Simulation summary

## Hf2CN [R-3m], pair: C N
PET-MAD, in a cluster expansion on structures that the potential relaxed and DFT didn't results
order–disorder temperature T_OD from a cluster expansion (CE) of ML-potential energies: 246 K
onset temperature of the fully disordered phase (ML-potential cluster expansion): 250 K
antisite concentration at 1000 K from a cluster expansion fitted to a machine-learned potential: 49.9 %
E_ord (MLIP-CE): 12 meV/atom